Task: estimate the PBEsol result for WMo4Al3 [I4/mcm].
Answer: E_form -0.1 eV per atom

Q: What does HSE06 give for Au3Li7 [C2/m]?
A: The E_form is -0.4 eV per atom.